Simulation summary

* C₉H₉Br₃ (P1̄, No. 2): r²SCAN+rVV10 average Bader volume of C 9.7 Å3, average Bader volume of H 6.4 Å3, average Bader volume of Br 32.3 Å3